We ran HSE06+D3 on YLuTa2S8 in P2/m ((2,2) superlattice) and found that its average distance from Y to its 6 nearest neighbors is 2.677 Å and its average distance from Lu to its 6 nearest neighbors is 2.653 Å.